crystal & symmetry & functional & result \\
\hline
K6SrSi4O12 & C2/m & DFT (PBEsol) & unit-cell volume 1498 Å³; number of atoms in the cell 92 \\
Ge8Si7C & Cm & GFN1-xTB (tight binding) & unit-cell volume (Z = 2) 683.8 Å³ \\
AuSiP & R3m & r2SCAN+D4 & unit-cell volume (hexagonal axes) 180.4 Å³; number of atoms in the cell 9 \\
Ga6PSb5 & P3m1 & PET-MAD-S 1.6 (machine-learned potential) & unit-cell volume (12 atoms) 329.4 Å³ \\